Compound	Symmetry	Case	Theory	Result
Ag2 In2 S1 Se3	#5	Sn atom occupying an In lattice site (Sn_In), at the chemical potential limit most favorable to the defect	r²SCAN+rVV10 with HSE06 band edges	E_form at the VBM (q = +1) -0.33 eV; E_form at the VBM (q = 0) 0.82 eV
Al3 Ge2 O14 Sr3 Ta1	#150	lattice parameters set to Sr3Ga3Ge2TaO14 values	HSE06+BSE	ground-state direct-exciton binding energy 1.076 eV; E_X (lowest bright state) 4.681 eV; n(589 nm) with excitonic effects 1.873